Computed values

r2SCAN meta-GGA predicts that ordered Hf$_{0.25}$Zr$_{0.75}$Mo$_{2}$ in #160 (remark: metallic, and in good metals electrons carry most of the heat) has a bulk/shear modulus ratio of 3.13, a longitudinal speed of sound of 5.53 km/s, a S-wave velocity V$_{S}$ of 2.62 km/s, a mean sound velocity v$_{m}$ of 2.94 km/s, a Debye temperature of 333 K and a lower limit of lattice thermal conductivity of 0.87 W/(m K).
r2SCAN meta-GGA predicts that Y3Mg2Ga in P-3m1 (remark: metallic, and in good metals electrons carry most of the heat) has a bulk/shear modulus ratio of 1.54, a longitudinal speed of sound of 4.82 km/s, a S-wave velocity V$_{S}$ of 2.84 km/s, a mean sound velocity v$_{m}$ of 3.15 km/s, a Debye temperature of 318 K and a lower limit of lattice thermal conductivity of 0.67 W/(m K).
r2SCAN meta-GGA predicts that La5Y3 in Cmmm (remark: metallic, and in good metals electrons carry most of the heat) has a bulk/shear modulus ratio of 1.77, a longitudinal speed of sound of 3.04 km/s, a S-wave velocity V$_{S}$ of 1.73 km/s, a mean sound velocity v$_{m}$ of 1.92 km/s, a Debye temperature of 174 K and a lower limit of lattice thermal conductivity of 0.33 W/(m K).
r2SCAN meta-GGA predicts that Cu2Zn3(AsO4)4 in P1 has a bulk/shear modulus ratio of 1.78, a longitudinal speed of sound of 4.30 km/s, a S-wave velocity V$_{S}$ of 2.44 km/s, a mean sound velocity v$_{m}$ of 2.71 km/s, a Debye temperature of 348 K and a lower limit of lattice thermal conductivity of 0.95 W/(m K).
r2SCAN meta-GGA gives Sr$_{3}$Mg$_{2}$ in #127 (remark: metallic, and in good metals electrons carry most of the heat) a bulk/shear modulus ratio of 2.26, a longitudinal speed of sound of 3.44 km/s, a S-wave velocity V$_{S}$ of 1.82 km/s, a mean sound velocity v$_{m}$ of 2.03 km/s, a Debye temperature of 173 K and a lower limit of lattice thermal conductivity of 0.32 W/(m K).
r2SCAN+U gives MgFeF$_{4}$ in #2 a bulk/shear modulus ratio of 1.97, a longitudinal speed of sound of 5.58 km/s, a S-wave velocity V$_{S}$ of 3.07 km/s, a mean sound velocity v$_{m}$ of 3.42 km/s, a Debye temperature of 450 K and a lower limit of lattice thermal conductivity of 1.3 W/(m K).
r2SCAN meta-GGA gives TiVMoZn in #99 (remark: metallic, and in good metals electrons carry most of the heat) a bulk/shear modulus ratio of 3.08, a longitudinal speed of sound of 5.46 km/s, a S-wave velocity V$_{S}$ of 2.60 km/s, a mean sound velocity v$_{m}$ of 2.92 km/s, a Debye temperature of 354 K and a lower limit of lattice thermal conductivity of 0.98 W/(m K).
r2SCAN meta-GGA gives Ag$_{3}$Fe(CN)$_{6}$ in #162 a bulk/shear modulus ratio of 2.40, a longitudinal speed of sound of 3.51 km/s, a S-wave velocity V$_{S}$ of 1.82 km/s, a mean sound velocity v$_{m}$ of 2.03 km/s, a Debye temperature of 231 K and a lower limit of lattice thermal conductivity of 0.58 W/(m K).
r2SCAN+rVV10 gives InSbSe$_{2}$ in #166 (remark: metallic, and in good metals electrons carry most of the heat) a bulk/shear modulus ratio of 1.81, a longitudinal speed of sound of 3.56 km/s, a S-wave velocity V$_{S}$ of 2.01 km/s, a mean sound velocity v$_{m}$ of 2.23 km/s, a Debye temperature of 223 K and a lower limit of lattice thermal conductivity of 0.47 W/(m K).
r2SCAN meta-GGA gives Hf3Fe8Sn in R3m (remark: metallic, and in good metals electrons carry most of the heat) a bulk/shear modulus ratio of 1.79, a longitudinal speed of sound of 5.09 km/s, a S-wave velocity V$_{S}$ of 2.88 km/s, a mean sound velocity v$_{m}$ of 3.20 km/s, a Debye temperature of 391 K and a lower limit of lattice thermal conductivity of 1.0 W/(m K).
r2SCAN meta-GGA gives RbLiZnO$_{2}$ in #119 a bulk/shear modulus ratio of 2.12, a longitudinal speed of sound of 4.51 km/s, a S-wave velocity V$_{S}$ of 2.42 km/s, a mean sound velocity v$_{m}$ of 2.71 km/s, a Debye temperature of 334 K and a lower limit of lattice thermal conductivity of 0.90 W/(m K).
r2SCAN meta-GGA gives HfZrTiRh in Imm2 (remark: metallic, and in good metals electrons carry most of the heat) a bulk/shear modulus ratio of 2.66, a longitudinal speed of sound of 4.59 km/s, a S-wave velocity V$_{S}$ of 2.30 km/s, a mean sound velocity v$_{m}$ of 2.58 km/s, a Debye temperature of 291 K and a lower limit of lattice thermal conductivity of 0.73 W/(m K).
r2SCAN meta-GGA gives Er$_{7}$Au$_{2}$Te$_{2}$ in #12 (remark: metallic, and in good metals electrons carry most of the heat) a bulk/shear modulus ratio of 1.80, a longitudinal speed of sound of 3.37 km/s, a S-wave velocity V$_{S}$ of 1.90 km/s, a mean sound velocity v$_{m}$ of 2.12 km/s, a Debye temperature of 211 K and a lower limit of lattice thermal conductivity of 0.45 W/(m K).
In experiments on MoO3 (Pnma), the Debye temperature is 340 K (calorimetric, specific heat). r2SCAN+rVV10 predicts that MoO3 in Pc has a bulk/shear modulus ratio of 1.27, a longitudinal speed of sound of 4.30 km/s, a S-wave velocity V$_{S}$ of 2.67 km/s, a mean sound velocity v$_{m}$ of 2.94 km/s, a Debye temperature of 373 K and a lower limit of lattice thermal conductivity of 0.97 W/(m K).
r2SCAN meta-GGA predicts that Sr$_{2}$FeCrAsO$_{3}$ in #129 has a bulk/shear modulus ratio of 1.52, a longitudinal speed of sound of 5.74 km/s, a S-wave velocity V$_{S}$ of 3.40 km/s, a mean sound velocity v$_{m}$ of 3.76 km/s, a Debye temperature of 452 K and a lower limit of lattice thermal conductivity of 1.1 W/(m K).
r2SCAN meta-GGA predicts that NiInSn$_{3}$ in #12 (remark: metallic, and in good metals electrons carry most of the heat) has a bulk/shear modulus ratio of 2.10, a longitudinal speed of sound of 3.80 km/s, a S-wave velocity V$_{S}$ of 2.05 km/s, a mean sound velocity v$_{m}$ of 2.29 km/s, a Debye temperature of 240 K and a lower limit of lattice thermal conductivity of 0.55 W/(m K).
r2SCAN meta-GGA gives Y3CuZn in Cmcm (remark: metallic, and in good metals electrons carry most of the heat) a bulk/shear modulus ratio of 1.77, a longitudinal speed of sound of 4.39 km/s, a S-wave velocity V$_{S}$ of 2.49 km/s, a mean sound velocity v$_{m}$ of 2.77 km/s, a Debye temperature of 285 K and a lower limit of lattice thermal conductivity of 0.62 W/(m K).
r2SCAN meta-GGA predicts that La2Sc2Sn2O in I4/mmm (remark: metallic, and in good metals electrons carry most of the heat) has a bulk/shear modulus ratio of 1.68, a longitudinal speed of sound of 4.74 km/s, a S-wave velocity V$_{S}$ of 2.73 km/s, a mean sound velocity v$_{m}$ of 3.03 km/s, a Debye temperature of 311 K and a lower limit of lattice thermal conductivity of 0.67 W/(m K).
r2SCAN meta-GGA predicts that Hf$_{3}$Pd$_{4}$Si$_{4}$ in #71 (remark: metallic, and in good metals electrons carry most of the heat) has a bulk/shear modulus ratio of 1.95, a longitudinal speed of sound of 5.47 km/s, a S-wave velocity V$_{S}$ of 3.02 km/s, a mean sound velocity v$_{m}$ of 3.36 km/s, a Debye temperature of 398 K and a lower limit of lattice thermal conductivity of 1.0 W/(m K).
r2SCAN meta-GGA gives La8Al in I4/mmm (remark: metallic, and in good metals electrons carry most of the heat) a bulk/shear modulus ratio of 2.16, a longitudinal speed of sound of 2.69 km/s, a S-wave velocity V$_{S}$ of 1.44 km/s, a mean sound velocity v$_{m}$ of 1.61 km/s, a Debye temperature of 147 K and a lower limit of lattice thermal conductivity of 0.29 W/(m K).
r2SCAN meta-GGA gives Ti$_{3}$Rh$_{2}$Sn$_{3}$ in #189 (remark: metallic, and in good metals electrons carry most of the heat) a bulk/shear modulus ratio of 2.11, a longitudinal speed of sound of 5.14 km/s, a S-wave velocity V$_{S}$ of 2.77 km/s, a mean sound velocity v$_{m}$ of 3.09 km/s, a Debye temperature of 352 K and a lower limit of lattice thermal conductivity of 0.87 W/(m K).
r2SCAN meta-GGA predicts that ordered Cu$_{3}$Ga$_{0.75}$Al$_{0.25}$ in #123 (remark: metallic, and in good metals electrons carry most of the heat) has a bulk/shear modulus ratio of 3.18, a longitudinal speed of sound of 4.99 km/s, a S-wave velocity V$_{S}$ of 2.35 km/s, a mean sound velocity v$_{m}$ of 2.64 km/s, a Debye temperature of 342 K and a lower limit of lattice thermal conductivity of 1.0 W/(m K).
r2SCAN+rVV10 gives Ba$_{4}$SiP$_{4}$ in #218 a bulk/shear modulus ratio of 1.97, a longitudinal speed of sound of 4.25 km/s, a S-wave velocity V$_{S}$ of 2.34 km/s, a mean sound velocity v$_{m}$ of 2.60 km/s, a Debye temperature of 248 K and a lower limit of lattice thermal conductivity of 0.51 W/(m K).
r2SCAN+rVV10 predicts that Tl$_{3}$NbSe$_{4}$ in #217 has a bulk/shear modulus ratio of 3.43, a longitudinal speed of sound of 2.27 km/s, a S-wave velocity V$_{S}$ of 1.04 km/s, a mean sound velocity v$_{m}$ of 1.17 km/s, a Debye temperature of 112 K and a lower limit of lattice thermal conductivity of 0.25 W/(m K).